Computed values

Task: estimate the r2SCAN+rVV10 result for C₁₆H₁₂Cl₂HgN₄O₂ in No. 2.
Answer: E_hull 230 meV per atom, atomization energy per atom 5.04 eV/atom, density 2.36 g/cc and formation energy per atom including spin-orbit coupling -0.184 eV/atom